{"compound": "Mg(ClO3)2·6H2O", "space_group": "No. 14", "method": "DFT-HSE06", "calculated energy band gap [eV]": 7.48}
{"compound": "Cs3Ba2SrBi3", "space_group": "Amm2", "method": "r2SCAN+rVV10", "calculated energy band gap [eV]": 0.56}